RaMg2Sb2 (P-3m1) by r2SCAN+rVV10 shifted to the HSE06 gap → computed optical absorption onset relative to Eg 0.60 eV, direct absorption edge (α = 10 μm⁻¹) 2.13 eV, α at 589 nm (direct transitions only) 7.8 per μm, ideal solar cell efficiency η (thickness L = 0.5 μm, direct absorption) 15.0 %
MnTcO4Cl (C2/m) by r2SCAN+U shifted to the HSE06 gap → computed optical absorption onset relative to Eg 0.06 eV, direct absorption edge (α = 10 μm⁻¹) 2.58 eV, α at 589 nm (direct transitions only) 0.00 per μm, ideal solar cell efficiency η (thickness L = 0.5 μm, direct absorption) 12.6 %
AgW(PO4)2 (C2/m) by r2SCAN+U shifted to the HSE06 gap → computed optical absorption onset relative to Eg 0.18 eV, direct absorption edge (α = 10 μm⁻¹) 3.44 eV, α at 589 nm (direct transitions only) 2.1 per μm, ideal solar cell efficiency η (thickness L = 0.5 μm, direct absorption) 19.3 %
Sr2EuV2O8 (R-3m) by r2SCAN shifted to the HSE06 gap → computed optical absorption onset relative to Eg 0.00 eV, direct absorption edge (α = 10 μm⁻¹) 1.79 eV, α at 589 nm (direct transitions only) 23 per μm, ideal solar cell efficiency η (thickness L = 0.5 μm, direct absorption) 22.1 %
Cs3La2BiSe6 (C2/m) by r2SCAN shifted to the HSE06 gap + SOC → computed optical absorption onset relative to Eg 0.06 eV, direct absorption edge (α = 10 μm⁻¹) 2.75 eV, α at 589 nm (direct transitions only) 0.00 per μm, ideal solar cell efficiency η (thickness L = 0.5 μm, direct absorption) 7.9 %
Ba2HfSeS3 (Immm) by r2SCAN+rVV10 shifted to the HSE06 gap → computed optical absorption onset relative to Eg 0.19 eV, direct absorption edge (α = 10 μm⁻¹) 2.82 eV, α at 589 nm (direct transitions only) 1.8 per μm, ideal solar cell efficiency η (thickness L = 0.5 μm, direct absorption) 22.9 %
Na2LiMnBr6 (P1) by r2SCAN+U+rVV10 shifted to the HSE06 gap → computed optical absorption onset relative to Eg 0.14 eV, direct absorption edge (α = 10 μm⁻¹) 1.26 eV, α at 589 nm (direct transitions only) 15 per μm, ideal solar cell efficiency η (thickness L = 0.5 μm, direct absorption) 27.8 %
AcNiRuO6 (P312) by r2SCAN+U shifted to the HSE06 gap → computed optical absorption onset relative to Eg 0.01 eV, direct absorption edge (α = 10 μm⁻¹) 2.60 eV, α at 589 nm (direct transitions only) 0.00 per μm, ideal solar cell efficiency η (thickness L = 0.5 μm, direct absorption) 17.0 %
Cs10O3Br4 (I4/mmm) by r2SCAN+rVV10 shifted to the HSE06 gap → computed optical absorption onset relative to Eg 1.53 eV, direct absorption edge (α = 10 μm⁻¹) 5.60 eV, α at 589 nm (direct transitions only) 0.28 per μm, ideal solar cell efficiency η (thickness L = 0.5 μm, direct absorption) 8.2 %
Rb3AcU2Te6 (C2/m) by r2SCAN+rVV10 shifted to the HSE06 gap → computed optical absorption onset relative to Eg 0.34 eV, α at 589 nm (direct transitions only) 3.8 per μm, ideal solar cell efficiency η (thickness L = 0.5 μm, direct absorption) 21.2 %
Hf3Ni4Sb4 (I-42m) by r2SCAN shifted to the HSE06 gap → computed optical absorption onset relative to Eg 0.50 eV, direct absorption edge (α = 10 μm⁻¹) 1.68 eV, α at 589 nm (direct transitions only) 37 per μm, ideal solar cell efficiency η (thickness L = 0.5 μm, direct absorption) 17.8 %
SrCuScSeS2 (Cmcm) by r2SCAN shifted to the HSE06 gap → computed optical absorption onset relative to Eg 0.71 eV, direct absorption edge (α = 10 μm⁻¹) 3.00 eV, α at 589 nm (direct transitions only) 0.85 per μm, ideal solar cell efficiency η (thickness L = 0.5 μm, direct absorption) 14.7 %
Rb2MoCl2F4 (C2/m) by r2SCAN+U shifted to the HSE06 gap → computed optical absorption onset relative to Eg 0.16 eV, direct absorption edge (α = 10 μm⁻¹) 5.71 eV, α at 589 nm (direct transitions only) 0.00 per μm, ideal solar cell efficiency η (thickness L = 0.5 μm, direct absorption) 1.0 %
KBaNpS4 (I4mm) by r2SCAN+rVV10 shifted to the HSE06 gap → computed optical absorption onset relative to Eg 0.04 eV, direct absorption edge (α = 10 μm⁻¹) 1.71 eV, α at 589 nm (direct transitions only) 18 per μm, ideal solar cell efficiency η (thickness L = 0.5 μm, direct absorption) 30.5 %
AuScO3 (Cmmm) by r2SCAN shifted to the HSE06 gap → computed optical absorption onset relative to Eg 0.24 eV, direct absorption edge (α = 10 μm⁻¹) 2.51 eV, α at 589 nm (direct transitions only) 0.00 per μm, ideal solar cell efficiency η (thickness L = 0.5 μm, direct absorption) 12.0 %
YScSe3 (R3) by r2SCAN+rVV10 shifted to the HSE06 gap → computed optical absorption onset relative to Eg 0.21 eV, direct absorption edge (α = 10 μm⁻¹) 2.73 eV, α at 589 nm (direct transitions only) 0.00 per μm, ideal solar cell efficiency η (thickness L = 0.5 μm, direct absorption) 13.1 %
CsCeAgSe3 (P2_1/m) by r2SCAN+rVV10 shifted to the HSE06 gap → computed optical absorption onset relative to Eg 0.08 eV, direct absorption edge (α = 10 μm⁻¹) 1.97 eV, α at 589 nm (direct transitions only) 9.6 per μm, ideal solar cell efficiency η (thickness L = 0.5 μm, direct absorption) 28.3 %
La2NiGaO6 (P21/c) by r2SCAN+U shifted to the HSE06 gap → computed optical absorption onset relative to Eg 0.60 eV, direct absorption edge (α = 10 μm⁻¹) 2.21 eV, α at 589 nm (direct transitions only) 0.00 per μm, ideal solar cell efficiency η (thickness L = 0.5 μm, direct absorption) 13.1 %
Bi5Nb3O15 (Pnc2) by r2SCAN+rVV10 shifted to the HSE06 gap → computed optical absorption onset relative to Eg 1.43 eV, direct absorption edge (α = 10 μm⁻¹) 4.74 eV, α at 589 nm (direct transitions only) 0.00 per μm, ideal solar cell efficiency η (thickness L = 0.5 μm, direct absorption) 0.9 %
Bi2Ge2Se5 (P-3m1) by r2SCAN+rVV10 shifted to the HSE06 gap → computed optical absorption onset relative to Eg 0.38 eV, direct absorption edge (α = 10 μm⁻¹) 1.47 eV, α at 589 nm (direct transitions only) 53 per μm, ideal solar cell efficiency η (thickness L = 0.5 μm, direct absorption) 20.5 %
ordered Cs0.5K1.5AgAs (Pm) by r2SCAN+rVV10 shifted to the HSE06 gap → computed optical absorption onset relative to Eg 0.30 eV, direct absorption edge (α = 10 μm⁻¹) 2.38 eV, α at 589 nm (direct transitions only) 3.9 per μm, ideal solar cell efficiency η (thickness L = 0.5 μm, direct absorption) 20.9 %
K3HfS3 (C2/m) by r2SCAN+rVV10 shifted to the HSE06 gap → computed optical absorption onset relative to Eg 0.22 eV, direct absorption edge (α = 10 μm⁻¹) 1.21 eV, ideal solar cell efficiency η (thickness L = 0.5 μm, direct absorption) 21.8 %
Cu2PtBr5 (P1) by r2SCAN+rVV10 shifted to the HSE06 gap → computed optical absorption onset relative to Eg 0.11 eV, direct absorption edge (α = 10 μm⁻¹) 0.96 eV, ideal solar cell efficiency η (thickness L = 0.5 μm, direct absorption) 26.1 %
TlCuPaSe3 (Cmcm) by r2SCAN+rVV10 shifted to the HSE06 gap → computed optical absorption onset relative to Eg 0.14 eV, direct absorption edge (α = 10 μm⁻¹) 3.84 eV, α at 589 nm (direct transitions only) 0.00 per μm, ideal solar cell efficiency η (thickness L = 0.5 μm, direct absorption) 14.8 %